DFT results

HISS predicts that Cl1 H1 In1 (I4/mmm, no. 139) (pressurized to 6 GPa) has a computed band gap of 2.84 eV. r2SCAN with HSE06 band edges gives interstitial N in InAl3N4 (Cm) an emission width at 300 K (electron capture at charge +1) of 0.74 eV. r2SCAN+U gives Cr1 F6 Mn1 Rb1 (P312, no. 149) a field gradient Vzz (Rb) of -4.53 ×10²¹ V/m², a field gradient's asymmetry (Rb) of 0.00, a quadrupole coupling size (Rb) of 14.6 MHz, a highest NQR line (Rb) of 7.31 MHz, a field gradient Vzz (Mn) of 2.74 ×10²¹ V/m² and a field gradient's asymmetry (Mn) of 0.00. HSE06 with spin–orbit coupling predicts that conduction-band electrons in Ba3 N4 O9 Si6 (P3, no. 143) has a highest power factor over relaxation time (300 K) of 2.7 ×10¹⁰ W/(m K² s), a highest power factor over relaxation time (600 K) of 7.4 ×10¹⁰ W/(m K² s) and a highest power factor over relaxation time (900 K) of 12 ×10¹⁰ W/(m K² s). HSE06 gives Sn2SiGeO8 (I-4m2) a lowest optical phonon at the zone centre (negative if imaginary) of 110.6 cm⁻¹. HSE06 gives Ag2ZnSnO4 (P2/c) a formation energy of -1.05 eV per atom. HSE06 gives a neutral Zn vacancy (site 6 of 6) in Zn6S2Se3Te (Cm) (36-atom cell) (remark: doubtful: the k-mesh, or the interpolation on it, may be too coarse) a computed widest gap near the Fermi level of 2.294 eV. r2SCAN+rVV10 gives amorphous Ga20Si16Ge14S50 (remark: a learned potential made the glass) a harmonic heat capacity (100 K) of 0.278 J/(g K), a harmonic heat capacity (150 K) of 0.369 J/(g K), a harmonic heat capacity (200 K) of 0.427 J/(g K), a harmonic heat capacity (250 K) of 0.464 J/(g K), a harmonic heat capacity (300 K) of 0.488 J/(g K) and a harmonic heat capacity (400 K) of 0.516 J/(g K). HSE06 predicts that C1 N1 Nb1 Zr1 (P4/mmm, no. 123) has a computed band gap of 0.00 eV. r2SCAN+U predicts that Cs1 F6 Mo1 Na2 (P21/c, no. 14) has a nearest neighbours (Mo–F) of 2.05 Å, a nearest neighbours (Na–F) of 2.21 Å and a nearest neighbours (Cs–F) of 2.80 Å. r2SCAN gives Al5 As3 P2 (I-4m2, no. 119) (biaxially strained by +1% in the (110) plane) a lowest optical phonon at the zone centre (negative if imaginary) of 81.74 cm⁻¹, a mean electronic relative permittivity of 7.879 and a long-wavelength refractive index (mean over directions) of 2.807. r2SCAN+rVV10 predicts that a film of FeAl6(001) (Cmcm) on Bi2GeTe4(0001) (R-3m) has a shortest distance across of 2.59 Å and an interface dipole of -0.268 eV. HISS predicts that As4 Ga1 In7 P4 (R3m, no. 160) has a computed widest gap near the Fermi level of 0.920 eV and a computed gap between filled and empty levels of 0.920 eV. r2SCAN predicts that As2 Ca1 Eu2 O1 Yb1 (Immm, no. 71) has a computed band gap of 0.00 eV. r2SCAN gives F7 Sr1 Ta1(0 1 0) surface (P21/m, no. 11) (d_slab = 7.2 Å) a surface electron affinity of 3.33 eV. r2SCAN gives B1 Cu1 S1 Se1 (Cc, no. 9) (T/K = 600) a frequency below which heat is carried (50%) of 47 cm-1 and a frequency below which heat is carried (90%) of 110 cm-1. r2SCAN predicts that BaNi3Ge2 (C2/m) has a formation energy of -0.38 eV per atom. r2SCAN predicts that SrGeF6 (strontium hexafluorogermanate) (R-3, no. 148) has a gap slope with pressure of 61.8 meV/GPa, a computed gap slope with log volume of -0.63 eV, a computed least direct gap slope with log volume of -0.91 eV and a hydrostatic bulk modulus of 10.2 GPa. r2SCAN+rVV10 gives As1 Cd1 Sb1 Sn1 (R3m, no. 160) a bulk modulus of 47 GPa. G₀W₀@r2SCAN predicts that LiAlS2 (lithium aluminum disulfide) (Pna21, no. 33) (start: r²SCAN) has a least direct gap by G0W0 from r2SCAN of 6.37 eV and an excess of the least direct gap over the band gap by G0W0 from r2SCAN of 0.02 eV. r2SCAN gives Cr2 Rh9 V1 (P4/mmm, no. 123) a shear modulus of 147 GPa, a Young's modulus of 366 GPa, a Poisson ratio of 0.25, a density of 11 g/cm³, a hydrostatic bulk modulus of 241 GPa and a universal anisotropy index of 0.45. r2SCAN with spin–orbit coupling predicts that conduction-band electrons in Al1 Ga1 Sb2 (P-4m2, no. 115) (remark: The undoped crystal's own electrons and holes change the coefficient by 10 μV/K or more up to 10¹⁸ per cm³ at 900 K, and the second set's often at heavier doping and lower temperature too. Those values hang on the gap, and on giving electrons and holes the same relaxation time. r2SCAN usually makes a gap too narrow. HSE06 gives these bands a gap of 0.86 eV) has a highest power factor over relaxation time (with a coefficient of at least 100 microvolt per K, 300 K) of 3.4 ×10¹⁰ W/(m K² s), a highest power factor over relaxation time (with a coefficient of at least 100 microvolt per K, 600 K) of 16 ×10¹⁰ W/(m K² s) and a highest power factor over relaxation time (with a coefficient of at least 100 microvolt per K, 900 K) of 60 ×10¹⁰ W/(m K² s). HSE06 predicts that C12H20AuF6N4Sb (P-1) has a computed band gap of 4.34 eV. r2SCAN predicts that BaAl(BO3)F2 (barium aluminum borate difluoride) (P-62c, no. 190) has an electron mass (in the ab plane) of 0.47 m_e and an electron mass (along c) of 0.47 m_e.